r2SCAN meta-GGA run on Gd₄Ru₆O₁₉ [I23] finished: volume of the conventional unit cell = 677.4 Å³, number of formula units Z = 2
r2SCAN meta-GGA run on tetragonal YC2 [I4/mmm] finished: volume of the conventional unit cell = 83.57 Å³, number of formula units Z = 2
DFT (PBEsol) run on Fe4PtNi [P6/mmm] finished: volume of the conventional unit cell (Z = 1) = 68.57 Å³
r2SCAN meta-GGA run on WFe₂₂B₆ [F4̄3m] finished: volume of the conventional unit cell (Z = 4) = 1212 Å³
HSE06 hybrid DFT run on MgPtCuSn [F4̄3m] finished: volume of the conventional unit cell (Z = 4) = 263.7 Å³
r2SCAN meta-GGA run on In₄NPAs₂ [R3m] finished: volume of the conventional unit cell (hexagonal axes) = 585.0 Å³, number of atoms in the cell = 24, volume per atom = 24.38 Å³
r2SCAN meta-GGA run on Ba₂YCu₃O₈ [P4/mmm] finished: volume of the conventional unit cell = 172.6 Å³, number of formula units Z = 1
r2SCAN meta-GGA run on Ru₃Cu₂Al₅ [P4/mmm] finished: volume of the conventional unit cell (Z = 1) = 131.8 Å³, volume per atom = 13.18 Å³
RPBE run on wurtzite cadmium sulfide finished: volume of the conventional unit cell (4 atoms) = 108.4 Å³
r2SCAN+rVV10 run on TlEuSe2 [R-3m] finished: volume of the conventional unit cell (hexagonal axes, 12 atoms) = 352.7 Å³
GAM run on SrCdW₂O₈ [I4̄] finished: volume of the conventional unit cell = 346.5 Å³, number of formula units Z = 2, volume per atom = 14.44 Å³
PBE+D3 run on KOs2O6 [Fd-3m] finished: volume of the conventional unit cell (Z = 8) = 1043 Å³, volume per atom = 14.49 Å³
r2SCAN meta-GGA run on yttrium oxyorthogermanate [C2/c] finished: volume of the conventional unit cell = 903.7 Å³, number of formula units Z = 8, volume per atom = 14.12 Å³
DFT (PBEsol) run on LaAuSbH [P3m1] finished: volume of the conventional unit cell = 80.54 Å³, number of atoms in the cell = 4
OFR2 run on Cr3PdN [Pm-3m] finished: volume of the conventional unit cell (Z = 1) = 57.85 Å³
r2SCAN+U run on Cu₂VO₄ [I4₁/amd] finished: volume of the conventional unit cell (28 atoms) = 313.3 Å³
r2SCAN meta-GGA run on LaLuCu₂O₂Se₂ [P4mm] finished: volume of the conventional unit cell = 135.7 Å³, number of formula units Z = 1, volume per atom = 16.96 Å³
DFT (PBEsol) run on ordered Sc₀.₅Al₀.₅N [C2/m] finished: volume of the conventional unit cell (16 atoms) = 183.6 Å³, volume per atom = 11.47 Å³
DFT (PBE) run on SnGe₂O₃ [I4/mmm] finished: volume of the conventional unit cell (Z = 2) = 232.4 Å³, volume per atom = 19.37 Å³
r2SCAN meta-GGA run on CuNiF₇ [C2/c] finished: volume of the conventional unit cell (72 atoms) = 905.0 Å³
PET-OMat-S (machine-learned potential) run on Mn₅Si [Cmmm] finished: volume of the conventional unit cell (Z = 2) = 132.0 Å³, volume per atom = 11.00 Å³
DFT (PBEsol) run on palladium finished: volume of the conventional unit cell = 58.34 Å³, number of atoms in the cell = 4, volume per atom = 14.58 Å³
optB88-vdW run on NbMo₃ [P4₂/mmc] finished: volume of the conventional unit cell = 132.5 Å³, number of formula units Z = 2
r2SCAN meta-GGA run on Ta₅Ga₃B [P6₃/mcm] finished: volume of the conventional unit cell = 274.9 Å³, number of atoms in the cell = 18, volume per atom = 15.27 Å³